## vacancy-ordered double perovskite Cl6Cs2Sn (space group Fm-3m)
DFT-PBE results
unit cell volume: 1256 Å³
number of atoms in the cell: 36

## TiAuAl2 intermetallic (space group P4/mmm)
BLYP results
unit cell volume (4 atoms): 67.30 Å³
volume per atom: 16.83 Å³

## MgTiCuIn intermetallic (space group P4mm)
SG4 results
unit cell volume (4 atoms): 69.07 Å³

## MnCoPt6 (space group C2/m)
DFT (r2SCAN) results
unit cell volume (16 atoms): 236.6 Å³

## MgNi5As4 (magnesium nickel arsenide) (space group I4/mmm)
r2SCAN+rVV10 results
unit cell volume: 287.8 Å³
number of atoms in the cell: 20
volume per atom: 14.39 Å³

## UNi5 (space group F-43m)
DFT (r2SCAN) results
unit cell volume: 301.4 Å³
number of atoms in the cell: 24
volume per atom: 12.56 Å³

## ordered FeSn0.5Si0.5 (space group P-6m2)
MACE-MPA-0 (machine-learned potential) results
unit cell volume (12 atoms): 185.7 Å³

## GaAl3P4 (gallium aluminum phosphide) (space group P-43m)
DFT (LDA) results
unit cell volume: 160.7 Å³
number of formula units Z: 1